DFT results

Compound  Space group  System  Theory  Result
B2 CoTi  Pm-3m, #221  (111)-oriented surface, terminated by half a plane of Co, with Ti beneath  r²SCAN  moment within spheres of topmost atoms (Co) 0.32 μB
Co2P2O7  P-1, #2  (001)-oriented surface, terminated by 2 O, with Co beneath  r2SCAN+U  moment within spheres of topmost atoms (Co) 2.56 μB
Fe2K9S7  P213, #198  (100)-oriented surface, K-terminated, with KS beneath  r2SCAN+rVV10  moment within spheres of topmost atoms (Fe) 3.63 μB
IrTiBa2O6  Fm-3m, #225  (111)-oriented surface, terminated by half a plane of Ir, with BaO3 beneath  r²SCAN  moment within spheres of topmost atoms (Ir) 0.32 μB
Cr2YSiC  Cmcm, #63  (112)-oriented surface, Cr-terminated, with Si beneath  r²SCAN  moment within spheres of topmost atoms (Cr) 2.30 μB
CuCrS2  R3m  (11-20) surface, ending in CuCrS2 over CuCrS2  r²SCAN  moment within spheres of topmost atoms (Cr) 2.80 μB
V4SnS8  F-43m, #216  (110)-oriented surface, terminated by S (out of VS), with half a plane of S, V (out of VS), SnV2S4, VS, 2 S, VS and SnV2S4 beneath  r²SCAN  moment within spheres of topmost atoms (V) 0.90 μB
Ni3Fe4P6O24  P-1, #2  (010)-oriented surface, terminated by half a plane of O, with half a plane of O and FeO beneath  r2SCAN+U  moment within spheres of topmost atoms (Fe) 3.81 μB; moment within spheres of topmost atoms (Ni) 1.69 μB
α-CoC2O4·2H2O  -  (001)-oriented surface, terminated by 2 O, with CH2, pattern: 1 of 2 that end so beneath  r2SCAN+U+rVV10  moment within spheres of topmost atoms (Co) 2.60 μB
tetragonal CuMnAs  -  (100)-oriented surface, terminated by half a plane of CuMnAs, with CuMnAs beneath  r²SCAN  moment within spheres of topmost atoms (Mn) 3.93 μB
trigonal Cr2S3  -  (10-10)-oriented surface, Cr3S4-terminated, with Cr2S4 beneath  r²SCAN  moment within spheres of topmost atoms (Cr) 2.55 μB
ScGdS3  Pnma, #62  (121)-oriented surface, S-terminated, with 2 S beneath  r²SCAN  moment within spheres of topmost atoms (Gd) 6.96 μB
C2H7GdO8S  P-1, #2  (01-1)-oriented surface, O-terminated, with H beneath  r2SCAN+rVV10  moment within spheres of topmost atoms (Gd) 6.85 μB
YbOs2Si2  I4/mmm  (101) surface, ending in half a plane of Yb over Os  r²SCAN  moment within spheres of topmost atoms (Yb) 0.05 μB